DFT results

When In2O3 in R3m is calculated with DFT (r2SCAN), the conventional cell volume (hexagonal axes, 15 atoms) is 201.3 Å³ and the volume per atom is 13.42 Å³.
When SrAgF₆ in P1̄, No. 2 is calculated with DFT (r2SCAN), the unit cell volume is 104.2 Å³ and the number of formula units Z is 1.
When La₄AsS₃ in R3̄m, No. 166 is calculated with DFT (PBEsol), the unit cell volume (hexagonal axes, Z = 3) is 610.6 Å³ and the volume per atom is 25.44 Å³.
When B1 potassium iodide is calculated with DFT (PBEsol), the unit cell volume is 340.7 Å³ and the number of formula units Z is 4.
We ran DFT (PBEsol) on Sn₂SSe in R3̄m, No. 166 and found that its unit cell volume (hexagonal axes) is 299.7 Å³ and its number of formula units Z is 3.
We ran PET-OMat-S (machine-learned potential) on ordered Ga₀.₂In₀.₈N in Imm2, No. 44 and found that its cell volume (20 atoms) is 303.2 Å³.
We ran DFT (PBEsol) on Sn₃GeSi₄C₈ in R3m, No. 160 and found that its conventional cell volume (hexagonal axes) is 603.6 Å³ and its number of atoms in the cell is 48.
We ran DFT (r2SCAN) on Ta₂Os₆C in Fm3̄m, No. 225 and found that its unit cell volume is 500.4 Å³, its number of formula units Z is 4 and its volume per atom is 13.90 Å³.
When Nb₂HSe₄ in P6̄m2, No. 187 is calculated with DFT (r2SCAN), the unit cell volume is 142.8 Å³ and the number of atoms in the cell is 7.
When 4H-silver is calculated with PET-OMat-S (machine-learned potential), the unit cell volume is 71.33 Å³ and the number of atoms in the cell is 4.
We ran DFT (PBEsol) on SnGe2Si5 in Amm2 and found that its unit cell volume is 357.3 Å³ and its number of atoms in the cell is 16.
We ran DFT (r2SCAN) on V₆FeRh in Pm3̄, No. 200 and found that its unit cell volume (Z = 1) is 103.8 Å³.